Crystal	Symmetry	Case	Functional	Remark	Result
Ca4Mn2O7	Cmce	(001) surface, O-terminated, with Ca2MnO2 beneath, from the bulk band edges	r2SCAN+U	-	surface electron affinity χ 2.47 eV
Ba2Ru7O18	P-1	(011) surface, terminated by O (out of 3 O), with O, Ru, 2 O (out of 3 O) and Ru beneath, from the bulk band edges	r²SCAN	-	surface electron affinity χ 5.14 eV
Pb5S2I6	C2/m	2D slab, 3 layers	HSE12s	-	surface electron affinity χ 3.87 eV
Ag2MgSiTe4	I-42m	(101) surface, ending in half a plane of Mg over Te, from the bulk band edges	HSE	-	surface electron affinity χ 4.36 eV
ZnAlCrS4	Imma	(110) surface, terminated by a half layer of Zn, with 2 S beneath, from the bulk band edges	HSE	-	surface electron affinity χ 4.15 eV
Cu2GaBS4	I-4	(102) surface, S-terminated, with Cu2GaBS2 beneath, from the bulk band edges	HSE	-	surface electron affinity χ 3.01 eV
hexagonal SrNiO3	P63/mmc	(10-12) surface, ending in 2 O over SrO, from the bulk band edges	r2SCAN+U	-	surface electron affinity χ 4.78 eV
GdFeO3-type BiRhO3	-	(011) surface, terminated by a half layer of Rh, with O and Bi beneath, from the bulk band edges	HSE	-	surface electron affinity χ 3.19 eV
Cu2InGaTe2Se2	C2	(11-1) surface, ending in Cu over Te, from the bulk band edges	r2SCAN+rVV10	-	surface electron affinity χ 4.50 eV
Cu3PO4 (copper(I) phosphate)	P-3m1	(10-12) surface, terminated by 2 O (out of Cu2O2), with Cu, P, a half layer of O, 2 Cu (out of Cu2O2) and O beneath, from the bulk band edges	r²SCAN	-	surface electron affinity χ 4.65 eV
ordered Cd0.75Zn0.25Te	P-43m	(100) surface, terminated by a half layer of Cd, with 2 Te beneath, from the bulk band edges	HSE	-	surface electron affinity χ 3.76 eV
CsSbClF3	I-42m	(112) surface, Cs-terminated, with 2 Cl beneath, from the bulk band edges	HSE	-	surface electron affinity χ 1.29 eV
BaTeS3	Pnma	(001) surface, 11.0 Å film	WC	-	surface electron affinity χ 2.78 eV
SrCaNF	R3m	(11-20) surface, 7.2 Å film	r2SCAN+SOC	-	surface electron affinity χ 1.61 eV
anti-bixbyite magnesium nitride	-	(111) surface, terminated by 3 Mg, with 3 Mg and 6 Mg beneath, from the bulk band edges	HSE	-	surface electron affinity χ 1.33 eV
schiavinatoite (NbBO4)	-	(101) surface, BO-terminated, with O beneath, from the bulk band edges	HSE	-	surface electron affinity χ 3.88 eV
ordered In0.5Al0.5N	Pna21	(010) surface, 10.0 Å film	HSE12s	-	surface electron affinity χ 3.71 eV
Ba4Zr3TiO12	I4mm	(100) surface, ending in Zr3TiO8 over Ba4O4, from the bulk band edges	r²SCAN	-	surface electron affinity χ 2.86 eV
K2V3O8	P4bm	(100) surface, K-terminated, with O and VO beneath, from the bulk band edges	r2SCAN+U	-	surface electron affinity χ 3.57 eV
CsTa3O6(SeO3)2	P-3m1	(10-12) surface, ending in O over O and Se, from the bulk band edges	r²SCAN	-	surface electron affinity χ 4.66 eV
Sn3S2Se4	-	neutral Se-on-Sn antisite (next to 4 S and 2 Se) in a sheet, 27-atom cell	HSE	-	electron affinity χ 4.79 eV
akimotoite (MgSiO3)	R-3	(01-12) surface, ending in O over O and Mg, from the bulk band edges	HSE	-	surface electron affinity χ -0.20 eV
AgNb3O8	Ibam	(011) surface, O-terminated, with O and 2 O beneath, from the bulk band edges	HSE	-	surface electron affinity χ 4.94 eV
LiAuS	Fddd	(111) surface, terminated by a half layer of Au, with Li beneath, from the bulk band edges	HSE	-	surface electron affinity χ 3.34 eV
YScO3 (yttrium scandate)	Ibca	(101) surface, YO2-terminated, with O beneath, from the bulk band edges	HSE	-	surface electron affinity χ 0.49 eV
Ca2MgSi2O7 (dicalcium magnesium disilicate)	P21/c	(10-1) surface, terminated by a half layer of O, with Ca, a half layer of O and Mg beneath, from the bulk band edges	HSE	-	surface electron affinity χ 0.11 eV
Ca3AlP3	Pnma	(101) surface, terminated by Ca (out of CaP), with P (out of CaP) and Ca beneath, from the bulk band edges	r²SCAN	-	surface electron affinity χ 1.87 eV
Ca3SiO	Pm-3m	(110) surface, ending in half a plane of Ca over CaSiO, from the bulk band edges	r²SCAN	The ionisation energy lies outside the usual range, so it may be wrong	surface electron affinity χ 1.41 eV
Ba6Te2Se3S	C2/m	(11-2) surface, ending in Ba6Te2Se3S over Ba6Te2Se3S, from the bulk band edges	r2SCAN+rVV10	-	surface electron affinity χ 2.47 eV
GeS2	I-42d	(101) surface, ending in half a plane of S over S and Ge, from the bulk band edges	HSE	-	surface electron affinity χ 3.38 eV
NaLi2Sb	Fm-3m	(110) surface, 21.5 Å film	GGA-PBEsol	-	surface electron affinity χ 2.93 eV
ordered ZnTe0.8S0.2	Imm2	(010) surface, Zn-terminated, with Te, Te, Zn and ZnS beneath, from the bulk band edges	HSE	-	surface electron affinity χ 3.45 eV